Calculated properties

r²SCAN run on La2ZnScSe5 (lanthanum zinc scandium selenide) (Cmc21, no. 36) finished: E_above_hull = 61 meV atom⁻¹, atomization energy per atom = 4.79 eV per atom, electronic density of states at the Fermi level N(E_F) = 0.24 per eV per atom, unenhanced Sommerfeld coefficient γ = 5.04 mJ/(mol K²), calculated density = 5.89 g/cm3
r²SCAN, harmonic, at constant volume run on TiTaN (titanium tantalum nitride) (P3m1, no. 156) finished: r2SCAN harmonic phonon heat capacity at 298 K = 59.7 J/(mol K)
PBEsol+DMFT run on Ca3Cr2O7 (calcium chromium oxide) (I4/mmm, no. 139) (remark: not the ground state) finished: Sommerfeld coefficient = 94.19 mJ/(mol K²)
r²SCAN+U run on Ba2U2O7 (barium uranium oxide) (Imma, no. 74) finished: constant-volume heat capacity (Cv, 50 K) = 62 J/(mol K), constant-volume heat capacity (Cv, 100 K) = 125 J/(mol K), constant-volume heat capacity (Cv, 200 K) = 201 J/(mol K), constant-volume heat capacity (Cv, 298 K) = 233 J/(mol K), constant-volume heat capacity (Cv, 600 K) = 262 J/(mol K), constant-volume heat capacity (Cv, 1000 K) = 270 J/(mol K)
r²SCAN run on Co2SrAsP (I4mm, no. 107) finished: E_above_hull = 63 meV atom⁻¹, atomization energy per atom = 4.23 eV per atom, electronic density of states at the Fermi level N(E_F) = 0.50 per eV per atom, unenhanced Sommerfeld coefficient γ = 5.85 mJ/(mol K²), calculated density = 5.98 g/cm3
r²SCAN run on CaIn2SnO6 (calcium indium tin oxide) (R3, no. 146) finished: constant-volume heat capacity (Cv, 50 K) = 27 J/(mol K), constant-volume heat capacity (Cv, 100 K) = 79 J/(mol K), constant-volume heat capacity (Cv, 200 K) = 157 J/(mol K), constant-volume heat capacity (Cv, 298 K) = 197 J/(mol K), constant-volume heat capacity (Cv, 600 K) = 234 J/(mol K), constant-volume heat capacity (Cv, 1000 K) = 244 J/(mol K)
r²SCAN run on CuMg2InS4 (I-42m) finished: vibrational entropy at 50 K = 26.4 J/(mol K), vibrational entropy at 100 K = 76.0 J/(mol K), vibrational entropy at 200 K = 166.4 J/(mol K), vibrational entropy at 298 K = 233.6 J/(mol K), vibrational entropy at 600 K = 365.6 J/(mol K), vibrational entropy at 1000 K = 465.6 J/(mol K)
r²SCAN run on MnFe14Ge (manganese iron germanide) (Cmmm, no. 65) finished: E_above_hull = 37 meV atom⁻¹, atomization energy per atom = 4.53 eV per atom, electronic density of states at the Fermi level N(E_F) = 0.64 per eV per atom, unenhanced Sommerfeld coefficient γ = 24.2 mJ/(mol K²), calculated density = 7.92 g/cm3
PBEsol+DMFT run on ScRuPtSn (I-4m2) finished: Sommerfeld coefficient = 2.600 mJ/(mol K²)
r²SCAN+rVV10 run on Ge0.24As0.25Te0.51 glass (remark: a learned potential made the glass) finished: vibrational entropy (300 K) = 5.36 k_B per atom, zero-point energy = 22.6 meV atom⁻¹
r²SCAN run on BaAuGe (barium gold germanide) (P-6m2, no. 187) finished: E_above_hull = 37 meV atom⁻¹, atomization energy per atom = 3.84 eV per atom, electronic density of states at the Fermi level N(E_F) = 0.79 per eV per atom, unenhanced Sommerfeld coefficient γ = 5.58 mJ/(mol K²), calculated density = 7.97 g/cm3, formation energy with SOC = -0.735 eV per atom
r²SCAN run on HfZr3N (Pm-3m) finished: E_above_hull = 62 meV atom⁻¹, atomization energy per atom = 6.42 eV per atom, electronic density of states at the Fermi level N(E_F) = 0.87 per eV per atom, unenhanced Sommerfeld coefficient γ = 10.30 mJ/(mol K²), calculated density = 8.23 g/cm3, formation energy with SOC = -0.781 eV per atom
PBEsol+DMFT run on CrFeIr2 intermetallic (Pmmm, no. 47), +1% (001) biaxial strain finished: Sommerfeld coefficient = 34.576 mJ/(mol K²)
r²SCAN run on Ta2WRu intermetallic (F-43m, no. 216) finished: minimum optical phonon frequency ω_min at the Γ point (imaginary modes negative) = 153.7 cm-1, isotropically averaged linear thermal expansion coefficient (TEC) at 300 K = 5.844 10⁻⁶/K, macroscopic Grüneisen parameter at 300 K = 1.861, Cp (300 K) = 97.72 J/(mol K), third-law entropy at 298.15 K = 138.04 J/(mol K)
r²SCAN+rVV10 run on AuPS4 (P-1) finished: vibrational entropy at 50 K = 32.4 J/(mol K), vibrational entropy at 100 K = 70.8 J/(mol K), vibrational entropy at 200 K = 133.2 J/(mol K), vibrational entropy at 298 K = 180.6 J/(mol K), vibrational entropy at 600 K = 276.0 J/(mol K), vibrational entropy at 1000 K = 350.4 J/(mol K)
r²SCAN+rVV10 run on BaP3 (P21/c) finished: vibrational entropy at 50 K = 16.0 J/(mol K), vibrational entropy at 100 K = 44.4 J/(mol K), vibrational entropy at 200 K = 90.8 J/(mol K), vibrational entropy at 298 K = 124.0 J/(mol K), vibrational entropy at 600 K = 189.2 J/(mol K), vibrational entropy at 1000 K = 239.2 J/(mol K)